Calculated properties

InSb (indium monoantimonide) (I4$_{1}$/amd) by HSE (remark: doubtful: it relaxed to a cell whose proportions differ from the given one's by over 8%) → cell volume 214.3 Å³, number of atoms in the cell 8
SnGa$_{2}$O$_{4}$ (Ama2) by GFN1-xTB (tight binding) (remark: doubtful: it relaxed to a cell whose proportions differ from the given one's by over 8%) → unit cell volume 366.4 Å³, number of formula units Z 4, volume per atom 13.09 Å³
Na$_{3}$MnTi$_{2}$Te$_{6}$ (C2/m) by r2SCAN+rVV10 → cell volume V 643.7 Å³, number of atoms in the cell 24
InAu$_{3}$Sn$_{3}$ (R-3) by r²SCAN → volume of the conventional unit cell (hexagonal axes, Z = 6) 1050 Å³
Ru$_{2}$CuAl$_{3}$ (Pmma) by r²SCAN → cell volume 158.2 Å³, number of atoms in the cell 12
In$_{4}$AlN$_{4}$Sb (Imm2) by SevenNet-l3i5 (machine-learned potential) → cell volume V 354.0 Å³, number of formula units Z 2
HfZr$_{2}$PbO$_{8}$ (I-42m) by SevenNet-l3i5 (machine-learned potential) → unit-cell volume 287.2 Å³, number of formula units Z 2
ZnAg$_{7}$ (Pmm2) by MACE-MPA-0 (machine-learned potential) → conventional cell volume (Z = 1) 141.2 Å³, volume per atom 17.64 Å³
Ba$_{2}$AgAuP$_{2}$ (P-6m2) by r2SCAN+rVV10 → unit cell volume (6 atoms) 153.2 Å³
Pt$_{2}$IrZn (Cmmm) by vdW-DF2 → cell volume 131.1 Å³, number of atoms in the cell 8
Ti$_{6}$Nb$_{2}$Al (C2/m) by r²SCAN → cell volume 309.2 Å³, number of formula units Z 2
Ni$_{3}$Sn (Fm-3m) by GGA-PBE → unit-cell volume (16 atoms) 209.2 Å³
NiSn(BO$_{3}$)$_{2}$ (P2/c) by r2SCAN+U → volume of the unit cell 190.6 Å³, number of atoms in the cell 20
PtAl$_{3}$ (Pnma) by r²SCAN → volume of the unit cell 259.8 Å³, number of formula units Z 4
LaHgHfP$_{3}$ (P2$_{1}$/m) by HSE → unit cell volume (12 atoms) 260.6 Å³
ordered Cs$_{0.5}$Na$_{0.5}$GaH$_{4}$ (R-3) by r²SCAN → volume of the conventional unit cell (hexagonal axes, 36 atoms) 600.5 Å³
SrPtSbAs (Pm) by PET-OMAD-S (machine-learned potential) → volume of the conventional unit cell 191.4 Å³, number of formula units Z 2, volume per atom 23.92 Å³
Hf7TiO16 (P1) by r²SCAN → unit cell volume 263.8 Å³, number of atoms in the cell 24
FrLiMgTe$_{2}$ (I-4m2) by r2SCAN+D3(BJ)-ATM → cell volume V (Z = 2) 340.5 Å³
Al$_{2}$SnAs$_{2}$ (Amm2) by r2SCAN+rVV10 → cell volume V 966.8 Å³, number of atoms in the cell 40
Sc$_{2}$Pt$_{2}$In (P4/mbm) by r²SCAN → cell volume V 190.3 Å³, number of atoms in the cell 10
TiNiAl$_{2}$ (P3m1) by GGA-PBE → cell volume 58.94 Å³, number of atoms in the cell 4
W$_{2}$Sn$_{2}$SSe$_{7}$ (Pm) by PBE+D3(BJ) → cell volume V 299.4 Å³, number of formula units Z 1
ordered ReSe0.5Te1.5 (P21/m) by r2SCAN+D3(BJ) → unit cell volume (12 atoms) 291.8 Å³